DFT results

1. orthorhombic Rh5V3 (Amm2, no. 38), neutral vanadium-on-Rh antisite defect (site 3 of 3), in the rhodium-rich limit, using a cell of 32 atoms: r²SCAN-L (remark: doubtful: it includes the strain energy of another functional's geometry) formation energy 1.78 eV
2. trigonal Ir3Mg2Sb (P-3m1, no. 164), neutral Ir vacancy, 2d position, fractional coordinates 1/3, 2/3, 0.66, iridium-rich environment: r2SCAN meta-GGA formation energy -0.32 eV
3. Zn8SSe7 (P1), neutral Se interstitial, 32-atom cell, from the pure elements: DFT-LDA (remark: doubtful: it includes the strain energy of another functional's geometry) formation energy 1.92 eV
4. Mg3ZnO4 (Cm), neutral O vacancy, O-rich: r2SCAN meta-GGA formation energy 5.21 eV
5. tetragonal Rh6MnNb (P4/mmm, no. 123), neutral Rh vacancy (site 2 of 2), 32-atom simulation cell, with respect to the elemental phases: r²SCAN+rVV10 (remark: doubtful: it includes the strain energy of another functional's geometry) formation energy 2.57 eV
6. tetragonal GaIn3Sb4 (I-42m, no. 121), neutral Ga vacancy, 40-atom simulation cell, with respect to the elemental phases: r2SCAN meta-GGA (remark: doubtful) formation energy 2.42 eV
7. SrSe2 (C2/c), neutral Sr vacancy, 24-atom cell, Se-rich: PET-OMAD-S+D3(BJ) (machine-learned potential) formation energy 1.63 eV
8. V6CS2 (C2/m), neutral S vacancy, S-rich: r2SCAN meta-GGA formation energy 2.96 eV
9. hexagonal CuPtBa (P-6m2, no. 187), neutral B interstitial, 24-atom simulation cell, with respect to the elemental phases: HSE06 hybrid DFT (remark: doubtful: it includes the strain energy of another functional's geometry) formation energy 1.21 eV
10. Cd8Te7Se (F-43m), neutral Te vacancy, site 4a at 0 0 0, Te-rich: r²SCAN+rVV10 formation energy 2.67 eV
11. Zr15WO9N16 (R3), neutral N vacancy, N-rich: r2SCAN meta-GGA formation energy 1.14 eV
12. orthorhombic GaYS3 (Ama2, no. 40), neutral Y vacancy, Y-rich chemical potentials: r²SCAN+rVV10 formation energy 8.41 eV
13. trigonal MoNbCr2N4 (P3m1, no. 156), neutral interstitial N, 32-atom simulation cell, with respect to the elemental phases: DFT (PBEsol) formation energy 2.17 eV
14. Cs4O5At (I4), neutral O interstitial, 30-atom cell, from the pure elements: HSE06 hybrid DFT (remark: doubtful: it includes the strain energy of another functional's geometry) formation energy 2.04 eV
15. trigonal InNiRbCl6 (P312, no. 149), neutral interstitial Rb, 27-atom simulation cell, with respect to the elemental phases: MACE-MPA-0 (machine-learned potential) formation energy -1.97 eV
16. triclinic Nb2TiAs (P1, no. 1), neutral Nb vacancy (14-fold site), 32-atom simulation cell, with respect to the elemental phases: mBEEF (remark: doubtful: it includes the strain energy of another functional's geometry) formation energy 3.13 eV
17. Na2AgP (Cmcm), neutral Ag interstitial, 32-atom cell, from the pure elements: SCAN+rVV10 (remark: doubtful: it includes the strain energy of another functional's geometry) formation energy 1.53 eV
18. Zn4P6ON12 (I-43m), neutral P vacancy, P-rich: r2SCAN meta-GGA formation energy 8.41 eV
19. tetragonal Al2ZnCu4Sc (P4/mmm, no. 123), neutral Cu vacancy, 32-atom simulation cell, with respect to the elemental phases: HSE06 hybrid DFT (remark: doubtful: it includes the strain energy of another functional's geometry) formation energy 0.37 eV
20. rhombohedral CuCo3TaTi (R3m, no. 160), neutral Ti-on-Ta antisite defect, 24-atom simulation cell, with respect to the elemental phases: optPBE-vdW (remark: doubtful: it includes the strain energy of another functional's geometry) formation energy -0.31 eV
21. monoclinic Lu6Ge4O17 (P2/c, no. 13), neutral O vacancy, 2e site (0, 0.53, 0.25), under O-rich conditions: r2SCAN meta-GGA formation energy 3.49 eV
22. tetragonal Al8Fe4Lu (I4/mmm, no. 139), neutral Al-on-Fe antisite defect, 26-atom simulation cell, with respect to the elemental phases: HSE06 hybrid DFT (remark: doubtful: it includes the strain energy of another functional's geometry) formation energy 0.86 eV
23. trigonal BiK3As6Se12 (P-3, no. 147), neutral K vacancy (12-fold site), 44-atom simulation cell, with respect to the elemental phases: AM05 (remark: doubtful: it includes the strain energy of another functional's geometry) formation energy 3.44 eV
24. rhombohedral In4SnMnS8 (R3m, no. 160), neutral In vacancy (6-fold site), 28-atom simulation cell, with respect to the elemental phases: PET-OMat-S (machine-learned potential) (remark: not the ground state) formation energy 1.82 eV
25. orthorhombic Nb2CN (Cmc21, no. 36), neutral N vacancy, 32-atom simulation cell, with respect to the elemental phases: r²SCAN+SOC (remark: doubtful: it includes the strain energy of another functional's geometry) formation energy 3.59 eV
26. Nb5N6 (P63/mcm), neutral N vacancy, N-rich: r2SCAN meta-GGA formation energy 2.67 eV
27. orthorhombic Hf6C4As (Cmcm, no. 63), neutral Hf vacancy, 4c site (0, 0.15, 0.25), under Hf-rich conditions: r2SCAN meta-GGA formation energy 3.68 eV
28. orthorhombic SnLa5Ge2 (Fmmm, no. 69), neutral Ge vacancy, 32-atom simulation cell, with respect to the elemental phases: r2SCAN meta-GGA formation energy 2.81 eV
29. tetragonal CoTiSi (P4/nmm, no. 129), neutral Co-on-Si antisite defect, 24-atom simulation cell, with respect to the elemental phases: r2SCAN meta-GGA formation energy 2.67 eV
30. tetragonal Pd2LaO4 (I41/a, no. 88), neutral La vacancy, 28-atom simulation cell, with respect to the elemental phases: DFT (PBEsol) formation energy 11.23 eV
31. orthorhombic SnPtCa (Pnma, no. 62), neutral Sn vacancy, Sn-rich chemical potentials: r2SCAN meta-GGA formation energy 2.29 eV
32. trigonal Sn12GeSiO16 (P3m1, no. 156), neutral Li interstitial, 30-atom simulation cell, with respect to the elemental phases: r2SCAN meta-GGA formation energy -0.42 eV